Calculated properties

Na5Li2P5O16 (space group C2/c)
functional: r2SCAN+rVV10
total spin moment: 0.00 μB per formula unit

NbAgO3 (space group #161)
functional: HSE06
magnetic moment: 0.00 μB/formula unit

Cu3Co (space group #221)
functional: PW91
remark: another spin order may be lower
magnetic moment per formula unit: 1.19 μB

Fe7Ga12Al12 (space group Pm-3)
functional: r2SCAN
net magnetic moment: 0.00 μB/formula unit

V26Nb27YC54 (space group #164)
functional: PBEsol
magnetic moment: 0.00 μB per formula unit

FeCrScSi2 (space group #119)
functional: r2SCAN
magnetic moment per formula unit: 0.00 μB

Zn2Pu (space group #227)
functional: r2SCAN
remark: other calculations of this phase find no net moment
total magnetic moment: 5.58 μB per formula unit

MnCo4Te6 (space group R-3)
functional: PBEsol
remark: not the ground state
magnetic moment: 3.30 μB/formula unit

Mn3Ge (space group Fm-3m)
functional: HISS
remark: another spin order may be lower
total magnetic moment: 12.71 μB/formula unit

Bi4CuFe3Te4 (space group #6)
functional: HSE06
remark: not the ground state
net moment: 9.00 μB/formula unit

K3Fe5P6O24 (space group #15)
functional: r2SCAN+U
total spin moment: 0.00 μB per formula unit

Ti2InF8 (space group #71)
functional: r2SCAN+U
magnetic moment: 1.00 μB/formula unit

CaLaPd4Si4 (space group P4/mmm)
functional: r2SCAN
net magnetic moment: 0.00 μB per formula unit

AlOs4TaTiSc (space group #123)
functional: r2SCAN
total magnetic moment: 0.00 μB/formula unit

Ir6FeMn5 (space group #65)
functional: r2SCAN
total magnetic moment: 0.00 μB per formula unit

Al3ScN4 (space group #8)
functional: r2SCAN
magnetic moment: 0.00 μB/formula unit

AgMgYb (space group #62)
functional: PBE
total magnetic moment: 0.00 μB/formula unit

CoNaS2 (space group #166)
functional: r2SCAN
total magnetic moment per formula unit: 0.00 μ_B

NiFeB2 (space group #119)
functional: PBE
remark: another spin order may be lower
total magnetic moment: 1.14 μB per formula unit

AlSn3Sb3 (space group P63/mmc)
functional: r2SCAN+rVV10
total magnetic moment: 0.00 μB/formula unit

ZrNi (space group Pnma)
functional: r2SCAN
total spin moment: 0.00 μB per formula unit

Fe5Mn5Si6 (space group #38)
functional: r2SCAN
total spin moment: 24.39 μB per formula unit

FeMn3Ge2F12 (space group #5)
functional: PBEsol
remark: another spin order may be lower
total spin moment: 19.00 μB per formula unit

Ac2HgCdGa6 (space group P-4m2)
functional: PBEsol
magnetic moment: 0.00 μB/formula unit